Crystal & Space group & Method & Remark & Result \\
\hline
SmMnSbO & P4/nmm & r2SCAN & 4f levels left out; 4f moments left out & first-order pressure coefficient of the electronic gap -7.7 meV/GPa; theoretical hydrostatic deformation potential of the gap (dE_g/dlnV) 0.53 eV; theoretical rate of change of the minimum vertical gap with the natural logarithm of volume 0.91 eV; d ln μ/d ln V of the magnetic moment μ 0.32; K 68.6 GPa \\
Ba$_3$Fe$_2$O$_6$ & I4/mmm & r²SCAN+U & - & first-order pressure coefficient of the electronic gap -6.8 meV/GPa; theoretical hydrostatic deformation potential of the gap (dE_g/dlnV) 0.71 eV; theoretical rate of change of the minimum vertical gap with the natural logarithm of volume -1.24 eV; d ln μ/d ln V of the magnetic moment μ 0.13; K 105 GPa \\
YAsSe$_4$ & P$\bar{1}$ & r²SCAN+rVV10 & - & first-order pressure coefficient of the electronic gap -129 meV/GPa; theoretical hydrostatic deformation potential of the gap (dE_g/dlnV) 2.40 eV; theoretical rate of change of the minimum vertical gap with the natural logarithm of volume 2.52 eV; K 18.6 GPa \\
CsPaTeO6 & Imma & r2SCAN & - & first-order pressure coefficient of the electronic gap 21.6 meV/GPa; theoretical hydrostatic deformation potential of the gap (dE_g/dlnV) -2.07 eV; theoretical rate of change of the minimum vertical gap with the natural logarithm of volume -2.07 eV; K 95.5 GPa \\
BaCa2CuF8 & P-1 & r2SCAN & - & first-order pressure coefficient of the electronic gap 1.5 meV/GPa; theoretical hydrostatic deformation potential of the gap (dE_g/dlnV) -0.09 eV; theoretical rate of change of the minimum vertical gap with the natural logarithm of volume -0.03 eV; d ln μ/d ln V of the magnetic moment μ 0.01; K 55.1 GPa \\
CoPtTeO$_6$ & P4$_2$nm & r²SCAN+U & - & first-order pressure coefficient of the electronic gap 20.5 meV/GPa; theoretical hydrostatic deformation potential of the gap (dE_g/dlnV) -4.27 eV; theoretical rate of change of the minimum vertical gap with the natural logarithm of volume -4.33 eV; d ln μ/d ln V of the magnetic moment μ 0.05; K 209 GPa \\
NiFeF$_4$ & Pnc2 & r²SCAN+U & - & first-order pressure coefficient of the electronic gap 1.4 meV/GPa; theoretical hydrostatic deformation potential of the gap (dE_g/dlnV) -0.15 eV; d ln μ/d ln V of the magnetic moment μ 0.05; K 109 GPa \\
Tm2Sn2O7 & Fd-3m & r2SCAN & 4f levels left out & first-order pressure coefficient of the electronic gap 33.7 meV/GPa; theoretical hydrostatic deformation potential of the gap (dE_g/dlnV) -6.52 eV; theoretical rate of change of the minimum vertical gap with the natural logarithm of volume -6.52 eV; K 194 GPa \\